Computed values

Calculations on NbTa$_{3}$C$_{4}$ (space group P$\bar{6}$m2) (species: O2) with r²SCAN yield an energy given off on taking up O2 of 7.55 eV per molecule and a mass that the first step takes up as O2 of 11.7 %.